Within r2SCAN+U+rVV10, CsAgCuCl4 (space group P21/m) is found to have a mean Bader basin volume V_Bader of Cs of 36.6 Å3, a mean Bader basin volume V_Bader of Ag of 19.1 Å3, a mean Bader basin volume V_Bader of Cu of 12.0 Å3 and a mean Bader basin volume V_Bader of Cl of 29.2 Å3.